{"compound": "Aurivillius-phase strontium bismuth tantalum oxide", "space_group": "#36", "system": "W-on-Ta substitution", "method": "HSE06", "remark": "further charges may be stable", "charge-state transition level (+/0) referenced to the VBM [eV]": 3.11, "charge-state transition level (+/0) under the CBM [eV]": 0.66, "charge-state transition level (0/-) referenced to the VBM [eV]": 3.72, "charge-state transition level (0/-) under the CBM [eV]": 0.05}
{"compound": "CaSb10O10S6", "space_group": "C2/c", "system": "Sn on Sb's site, site 8f at 0.23 0.41 0.13", "method": "r2SCAN with HSE06 band edges", "remark": "further charges may be stable; The perfect crystal gains by a distortion that a defect or a carrier set off in another calculation, so it is probably unstable at 0 K, and these numbers are for the undistorted form", "charge-state transition level (+/-) referenced to the VBM [eV]": 0.84, "charge-state transition level (+/-) under the CBM [eV]": 1.67}
{"compound": "zinc selenogallate (ZnGa₂Se₄)", "space_group": "#111", "system": "Ga-on-Zn antisite", "method": "HSE06", "charge-state transition level (+/0) referenced to the VBM [eV]": 2.15, "charge-state transition level (+/0) under the CBM [eV]": 0.02}
{"compound": "barium hexafluoroantimonate (BaSb₂F₁₂)", "space_group": "#2", "system": "vacancy on the F sublattice, 2i site at (0.46, 0.78, 0.09)", "method": "DD-RSH-CAM", "remark": "further charges may be stable", "charge-state transition level (+/0) referenced to the VBM [eV]": 8.33, "charge-state transition level (+/0) under the CBM [eV]": 3.36, "charge-state transition level (0/-) referenced to the VBM [eV]": 8.65, "charge-state transition level (0/-) under the CBM [eV]": 3.04}
{"compound": "K₂AgSb₃O₉", "space_group": "#201", "system": "Si-on-Sb substitution", "method": "r2SCAN with HSE06 band edges", "remark": "further charges may be stable", "charge-state transition level (0/-) referenced to the VBM [eV]": 1.60, "charge-state transition level (0/-) under the CBM [eV]": 1.32}
{"compound": "antimonous sulfate (Sb₂(SO₄)₃)", "space_group": "#14", "system": "Sn-on-Sb substitution, Wyckoff position 4e at (0.12, 0.2, 0.44)", "method": "r2SCAN with HSE06 band edges", "charge-state transition level (+/-) referenced to the VBM [eV]": 1.96, "charge-state transition level (+/-) under the CBM [eV]": 3.62}
{"compound": "alpha-quartz SiO2", "space_group": "P3221", "system": "C on O's site next to F on O's site", "method": "r2SCAN", "remark": "C_O–F_O(0) has rearranged away from the named sites; C_O–F_O(-1) has rearranged away from the named sites", "charge-state transition level (0/-) referenced to the VBM [eV]": 3.64}
{"compound": "Zr5Ti7O24", "space_group": "Pc", "system": "Nb on Ti's site, site 2a at 0.35 0.08 0.75", "method": "HSE06", "charge-state transition level (+/0) referenced to the VBM [eV]": 4.02, "charge-state transition level (+/0) under the CBM [eV]": 0.81}
{"compound": "HgCd₃S₄", "space_group": "#215", "system": "H at an interstitial site", "method": "DD-RSH-CAM", "charge-state transition level (+/0) referenced to the VBM [eV]": 2.10, "charge-state transition level (+/0) under the CBM [eV]": 0.01}
{"compound": "ZnTe", "space_group": "F-43m", "system": "N on Te's site next to a vacancy of Zn", "method": "HSE06", "remark": "N_Te–v_Zn(+1) can rearrange into a lower defect; the host may rearrange around N_Te–v_Zn(+1); N_Te–v_Zn can rearrange into a lower defect", "charge-state transition level (+/0) referenced to the VBM [eV]": 0.24, "charge-state transition level (+/0) under the CBM [eV]": 2.00}
{"compound": "6H-ZnS", "space_group": "P63mc", "system": "interstitial H", "method": "HSE06", "charge-state transition level (+/-) referenced to the VBM [eV]": 2.23, "charge-state transition level (+/-) under the CBM [eV]": 1.16}
{"compound": "ZnSO4", "space_group": "Pnma", "system": "C on O's site, site 8d at 0.12 0.07 0.33", "method": "HSE06", "remark": "By its imaginary polar vibration the perfect crystal would distort at 0 K, and these numbers are for the undistorted form", "charge-state transition level (2+/+) referenced to the VBM [eV]": 2.92, "charge-state transition level (2+/+) under the CBM [eV]": 3.31, "charge-state transition level (+/0) referenced to the VBM [eV]": 3.12, "charge-state transition level (+/0) under the CBM [eV]": 3.11, "charge-state transition level (0/2-) referenced to the VBM [eV]": 3.86, "charge-state transition level (0/2-) under the CBM [eV]": 2.37}